Calculated properties

According to DFT-HSE06, Zr8CuRuRh2 (I4/mmm) has a cell volume V of 458.9 Å³ and a number of formula units Z of 2.
According to BEEF-vdW, the Nb-Au compound NbAu2 (I4/mmm) has a unit cell volume (6 atoms) of 108.7 Å³ and a volume per atom of 18.12 Å³.
According to TM, Al6P3As2Sb (P-4m2) has a unit cell volume of 267.9 Å³, a number of formula units Z of 1 and a volume per atom of 22.32 Å³.
At the DFT-r2SCAN level, Ba2SnO4 (Pbam) shows a cell volume (Z = 2) of 235.9 Å³.